Computed values

MgTaF6 (C2/m) by r2SCAN meta-GGA => abs(C$_Q$) for Ta 1074 MHz, highest pure quadrupole resonance frequency of tantalum 230 MHz
MgMnCm$_2$O$_6$ (P2$_1$/c) by r2SCAN+U => abs(C$_Q$) for Mn 5.54 MHz, highest pure quadrupole resonance frequency of manganese 1.60 MHz
Sr$_4$N$_2$IF (R$\bar{3}$m) by r2SCAN meta-GGA => abs(C$_Q$) for I 369 MHz, highest pure quadrupole resonance frequency of iodine 111 MHz, F-site V$_{zz}$ -1.37 ×10²¹ V/m², EFG asymmetry parameter η at the F site 0.00
barium bismuth bromide Ba$_2$BiBr (R$\bar{3}$m) by r2SCAN+rVV10 => abs(C$_Q$) for Bi 145 MHz, highest pure quadrupole resonance frequency of bismuth 24.2 MHz, Br-site V$_{zz}$ -5.53 ×10²¹ V/m², EFG asymmetry parameter η at the Br site 0.00, abs(C$_Q$) for Br 41.2 MHz, highest pure quadrupole resonance frequency of bromine 20.6 MHz